Simulation summary

According to r²SCAN, H2 Np1 O6 Y1 (P-1) has a bulk over shear modulus of 1.42, a longitudinal sound speed of 3.75 km/s, a transverse sound speed of 2.26 km/s, a mean sound speed of 2.50 km/s, a Debye temperature of 321 K and a minimum lattice thermal conductivity of 0.86 W/(m K).
According to r²SCAN, Cr₃Si deposited on GaP (110) has an interface energy of 2.00 J/m².
According to r2SCAN+D3(BJ)-ATM, neutral vanadium on the Sb site in O4 Sb1 V1 (I4₁md) (24-atom supercell) has a net spin moment of the cell of 8 μB and a largest spin moment on one atom of 1.554 μB.
According to r2SCAN+rVV10, the (1 0 -2) facet of NaBC₆H₃F₅ (P2₁) (terminated by F over H) has a filled surface states above valence top of 0.31 eV and a tensile surface stress averaged over directions of 0.1 N/m.